First-principles data

compound, symmetry, system, functional, remark, result, measured
CaPt₂Al₂, No. 139, -, r2SCAN, -, atomic volume 18.7 Å3/atom, -
In₃PtSn₈, No. 221, -, r2SCAN, -, E_form 0.03 eV per atom, -
ZrTi₃Bi₂P₂, No. 156, -, HSE06, -, DOS within ~0.2 eV of EF 0.275 states/eV per atom, -
LaPt₃Si₂, No. 12, -, r2SCAN, -, stiffness matrix element C11 209 GPa; stiffness matrix element C12 128 GPa; stiffness matrix element C13 141 GPa; stiffness matrix element C22 216 GPa; stiffness matrix element C23 98.6 GPa; stiffness matrix element C33 202 GPa, -
Hg₂ZnSe₃, No. 156, at a pressure of 2 GPa, SOGGA, -, atomic volume 25.5 Å3/atom, -
tetragonal BaNb₄O₆(001)/tetragonal Pb₂ZrTiO₆(110) [perovskite (100)] interface, -, -, r2SCAN+rVV10, this method failed a lab check: work of separation, ideal work of separation (W_sep) 2.85 J m⁻², -
Ru₂InGe, No. 123, -, r2SCAN, -, bulk modulus K 200 GPa, -
Cu₃NbSe₂S₂, No. 35, V_Nb defect, DD-RSH-CAM, further charges may be stable, (-/0) thermodynamic transition level above the valence band edge 1.86 eV; (-/0) thermodynamic transition level below the conduction band edge 0.91 eV; (2-/-) thermodynamic transition level above the valence band edge 2.44 eV; (2-/-) thermodynamic transition level below the conduction band edge 0.33 eV, -
Ni₂SbTe₂, No. 194, -, r2SCAN+rVV10, -, Te 5s PDOS per atom integrated over occupied states 1.9; occupied Te 5s band center relative to the Fermi level -11.60 eV; Te 5p PDOS per atom integrated over occupied states 4.2; occupied Te 5p band center relative to the Fermi level -3.37 eV, -
SiAs₂Te₄, No. 166, -, vdW-DF3-opt2, -, magnetization M 0.00 μB/atom, -
SrAgGa, No. 194, -, r2SCAN, -, EFG tensor eigenvalue Vzz for Ga 11.0 ×10²¹ V/m²; gallium electric field gradient (EFG) asymmetry parameter 0.00; magnitude of the Ga quadrupole coupling constant 45.7 MHz; maximum gallium nuclear quadrupole resonance (NQR) frequency 22.8 MHz, -
PtSe2 on ZrSe2, -, -, HSE06 with r2SCAN's spin-orbit shift, -, calculated band gap Eg of the bottom layer 1.08 eV; calculated band gap Eg of the top layer 1.74 eV, -
FeMn₂Te₄, No. 12, -, PET-OMat-S (machine-learned potential), without LO-TO splitting, highest-frequency Γ mode without LO–TO splitting 192 cm⁻¹, -
LiYPb₂, No. 123, -, r2SCAN, -, Y 4d PDOS per atom integrated over occupied states 2.1; occupied Y 4d band center relative to the Fermi level -2.26 eV; Pb 6s PDOS per atom integrated over occupied states 1.6; occupied Pb 6s band center relative to the Fermi level -8.82 eV; Pb 6p PDOS per atom integrated over occupied states 2.8; occupied Pb 6p band center relative to the Fermi level -2.36 eV, -
C6H16Br4CuN2, P-1, -, r2SCAN+rVV10, -, E(VB) − E(VB−1) in the spin channel of the valence-band maximum 0.00 eV, -
SrAlGeH, No. 156, -, r2SCAN, -, m*_DOS (electrons) 1.6 m0; effective density of states in the conduction band at room temperature 5.3e+19 per cm³; E_CB2 − E_CB1 1.22 eV; effective mass of holes 0.59 m0; effective hole mass for density of states calculations 0.93 m0; NV (300 K) 2.3e+19 per cm³, -
iodic acid (HIO₃), No. 19, -, r2SCAN+rVV10, -, stiffness matrix element C44 22.2 GPa; stiffness matrix element C55 26.2 GPa; stiffness matrix element C66 19.3 GPa, -
Ca₂Pd₃Ge, No. 166, conduction-band electrons, r2SCAN+SOC, "The undoped crystal's own electrons and holes change the coefficient by 10 μV/K or more up to 10²¹ per cm³ at 300 K, up to 10²¹ at 600 K and up to 10²¹ at 900 K, and the second set's often at heavier doping and lower temperature too. Those values hang on the overlap, and on giving electrons and holes the same relaxation time", "S (300 K, doping 1e+18 cm⁻³) -8 μV/K; S (300 K, doping 1e+19 cm⁻³) -8 μV/K; S (300 K, doping 1e+20 cm⁻³) -8 μV/K; S (300 K, doping 1e+21 cm⁻³) -8 μV/K", -
SnO2, C2/m, -, DD-r2SCANH, -, calculated lowest direct bandgap 4.937 eV, "SnO2 (tetragonal, P42/mnm): band gap 3.6 eV"
Sb₈Te₉, No. 166, valence-band holes, r2SCAN+SOC, "The undoped crystal's own electrons and holes change the coefficient by 10 μV/K or more up to 10¹⁹ per cm³ at 300 K, up to 10²⁰ at 600 K and up to 10²⁰ at 900 K, and the second set's often at heavier doping and lower temperature too. Those values, of which some even have their sign reversed, hang on the overlap, and on giving electrons and holes the same relaxation time. r2SCAN can close a real gap. HSE06 gives these bands no gap", "S (300 K, doping 1e+18 cm⁻³) 64 μV/K; S (300 K, doping 1e+19 cm⁻³) 77 μV/K; S (300 K, doping 1e+20 cm⁻³) 55 μV/K; S (300 K, doping 1e+21 cm⁻³) 38 μV/K", -
CaBiO3, C2/c, -, r2SCAN+SOC, -, r²SCAN bandgap including SOC 1.22 eV, -
Hf₃Ni₄Sb₄, No. 121, -, r2SCAN+SOC, "The undoped crystal's own electrons and holes change the coefficient by 10 μV/K or more up to 10¹⁸ per cm³ at 600 K and up to 10¹⁹ at 900 K, and the second set's often at heavier doping and lower temperature too. Those values, of which some even have their sign reversed, hang on the gap, and on giving electrons and holes the same relaxation time. HSE06 gives these bands a gap of 0.84 eV", S_undoped(600 K) with DOS scattering -394 μV/K; S_undoped(900 K) with DOS scattering -315 μV/K, -
beta-lanthanum scandium borate(112̄3) surface, No. 155, "outermost layer O, subsurface half a layer of O, La, half a layer of B, half a layer of O, half a layer of O, BO, half a layer of Sc and O, from the bulk band edges", r2SCAN, -, surface ionization potential (IP) 6.68 eV, -
CrFeRuGe, No. 216, -, r2SCAN, -, interband absorption onset energy 0.42 eV; solar absorptance of an opaque sample 42 %; T_lum (film thickness 10 nm) 13 %; average imaginary part of the interband relative permittivity (800–2500 nm) 27, -